Q: What does PET-MAD-S 1.6 (machine-learned potential) give for YPtZn (I4mm)?
A: The unit cell volume (Z = 2) is 114.5 Å³ and the volume per atom is 19.08 Å³.

Task: estimate the PBE result for face-centered cubic elemental lead.
Answer: unit cell volume (4 atoms) 127.4 Å³

Q: What does PET-OMATPES (a learned potential that was trained on r²SCAN), at its own relaxed structure and not DFT's give for cubic strontium titanium trioxide?
A: The unit cell volume (5 atoms) is 59.90 Å³.

Q: What does r2SCAN give for TiCo5 (P-62m) (remark: doubtful)?
A: The unit cell volume (Z = 1) is 67.98 Å³.

Q: What does HISS give for Y2Mn3NiSi4 (P-4m2) (remark: doubtful)?
A: The unit cell volume is 170.1 Å³, the number of atoms in the cell is 10 and the volume per atom is 17.01 Å³.

Task: estimate the PBE result for KSn2 (Fd-3m).
Answer: unit cell volume 782.4 Å³ and number of atoms in the cell 24

Q: What does HSE06 give for NbMoN (P4/nmm)?
A: The unit cell volume (6 atoms) is 73.10 Å³.

Q: What does PET-MAD-S 1.6 (machine-learned potential) give for Ge5Sn7 (Cm)?
A: The unit cell volume is 724.9 Å³ and the number of formula units Z is 2.

Task: estimate the LDA result for ordered In0.5Ga0.5N (P3m1).
Answer: unit cell volume 52.85 Å³, number of atoms in the cell 4 and volume per atom 13.21 Å³

Task: estimate the PBE result for InAlAsBi (Cm).
Answer: unit cell volume 250.7 Å³ and number of formula units Z 2

Q: What does PBE give for quicksilver (Hg) (P6/mmm)?
A: The unit cell volume is 90.11 Å³ and the number of atoms in the cell is 3.

Task: estimate the HSE06 result for RbTaF3 (Pm-3m).
Answer: unit cell volume 80.35 Å³ and number of atoms in the cell 5

Task: estimate the r2SCAN result for CaFe2Si2 (I4/mmm).
Answer: unit cell volume 156.0 Å³, number of atoms in the cell 10 and volume per atom 15.60 Å³

Q: What does GFN1-xTB (tight binding) give for SiSn (R3m)?
A: The unit cell volume (hexagonal axes) is 1484 Å³, the number of formula units Z is 27 and the volume per atom is 27.48 Å³.

Task: estimate the r2SCAN result for Cs7NaPdP (Cmcm).
Answer: unit cell volume (Z = 4) 3454 Å³ and volume per atom 86.34 Å³

Q: What does MS2 give for rock-salt CaS (Fm-3m)?
A: The unit cell volume is 185.1 Å³ and the number of formula units Z is 4.

Task: estimate the r²SCAN+rVV10 result for C14H10N2O9Re2 (P-1).
Answer: unit cell volume (Z = 2) 882.8 Å³

Task: estimate the r2SCAN result for K2BH4 (P21/m).
Answer: unit cell volume 296.9 Å³ and number of atoms in the cell 14

Q: What does r²SCANh give for GaAl3N4 (Pm)?
A: The unit cell volume is 84.64 Å³ and the number of formula units Z is 1.

Task: estimate the PBEsol result for Heusler MnCo2Sb (Fm-3m).
Answer: unit cell volume 208.5 Å³, number of atoms in the cell 16 and volume per atom 13.03 Å³

Q: What does r2SCAN give for Mg3Pd3Sn2Ge (Imm2)?
A: The unit cell volume is 360.2 Å³, the number of atoms in the cell is 18 and the volume per atom is 20.01 Å³.

Task: estimate the PBE result for MnRuCo2Pt2Ni2 (P4/mmm).
Answer: unit cell volume 206.0 Å³ and number of formula units Z 2

Q: What does BEEF-vdW give for LaFBrI (R3m)?
A: The unit cell volume (hexagonal axes) is 379.6 Å³ and the number of formula units Z is 3.

Task: estimate the HSE06 result for CsNaLu2O4 (R-3m).
Answer: unit cell volume (hexagonal axes) 370.1 Å³ and number of formula units Z 3

Task: estimate the PBEsol result for RbNa2Sc3Se6 (Cm).
Answer: unit cell volume 585.1 Å³ and number of atoms in the cell 24

Task: estimate the MACE-MPA-0 (machine-learned potential) result for SrAgSn (P63/mmc).
Answer: unit cell volume 172.6 Å³ and number of atoms in the cell 6

Q: What does MACE-MPA-0 (machine-learned potential) give for MnCoPd2 (Pmmm)?
A: The unit cell volume is 57.07 Å³ and the number of formula units Z is 1.

Q: What does r2SCAN give for Mg3PBr3 (Pm-3m)?
A: The unit cell volume (7 atoms) is 159.7 Å³.

Q: What does HSE06 give for Fe6Pt4NiPd (I4/mmm)?
A: The unit cell volume (Z = 2) is 332.2 Å³ and the volume per atom is 13.84 Å³.

Q: What does r2SCAN give for YAl3N4 (Pm-3m)?
A: The unit cell volume is 82.92 Å³, the number of atoms in the cell is 8 and the volume per atom is 10.36 Å³.

Task: estimate the GFN1-xTB (tight binding) result for Al4NPAs2 (Pmm2).
Answer: unit cell volume (8 atoms) 149.9 Å³

Task: estimate the PBE result for Zr7Nb2 (P-6m2).
Answer: unit cell volume (Z = 1) 197.2 Å³